Simulation summary

formula	symmetry	theory	result
Fe3P6O20	C2221	r2SCAN+U shifted to the HSE06 gap	energy at which direct absorption first reaches 10 per micrometre 1.22 eV; photovoltaic efficiency limit of a 0.5 μm film from direct optical transitions 29.7 %
sodium silver lead fluoride (Na4Ag3PbF12)	Im-3, cubic	r2SCAN shifted to the HSE06 gap	energy at which direct absorption first reaches 10 per micrometre 4.87 eV; α_dir(589 nm) 0.00 per μm; photovoltaic efficiency limit of a 0.5 μm film from direct optical transitions 0.3 %
potassium indium fluoride (K3InF6)	Pn-3, cubic	r2SCAN shifted to the HSE06 gap	energy at which direct absorption first reaches 10 per micrometre 8.37 eV; α_dir(589 nm) 0.00 per μm; photovoltaic efficiency limit of a 0.5 μm film from direct optical transitions 0.0 %
Dy2O3	Ia-3	r2SCAN shifted to the HSE06 gap	energy at which direct absorption first reaches 10 per micrometre 6.39 eV; α_dir(589 nm) 0.00 per μm; photovoltaic efficiency limit of a 0.5 μm film from direct optical transitions 0.0 %
Suzuki-phase Na6MnBr8	-	r2SCAN+U+rVV10 shifted to the HSE06 gap	energy at which direct absorption first reaches 10 per micrometre 5.78 eV; α_dir(589 nm) 0.00 per μm; photovoltaic efficiency limit of a 0.5 μm film from direct optical transitions 0.0 %
CaMoO3	P21/c	r2SCAN+U shifted to the HSE06 gap	energy at which direct absorption first reaches 10 per micrometre 1.93 eV; photovoltaic efficiency limit of a 0.5 μm film from direct optical transitions 24.5 %
CrP4O12	P-1, triclinic	r2SCAN+U shifted to the HSE06 gap	energy at which direct absorption first reaches 10 per micrometre 1.92 eV; photovoltaic efficiency limit of a 0.5 μm film from direct optical transitions 23.4 %
Li2HgAlF8	Cmmm	r2SCAN shifted to the HSE06 gap	energy at which direct absorption first reaches 10 per micrometre 1.91 eV; photovoltaic efficiency limit of a 0.5 μm film from direct optical transitions 24.3 %